Sm₂Tl (Pmmn) by r²SCAN → average imaginary part of the interband relative permittivity (800–2500 nm) 33